First-principles data

crystal & space group & functional & mean Bader charge on calcium atoms [e] & mean Bader charge on vanadium atoms [e] & mean Bader charge on oxygen atoms [e] \\
\hline
trigonal Ca₁₀V₆O₂₅ & P3̄, #147 & r²SCAN & 1.63 & 2.23 & -1.19 \\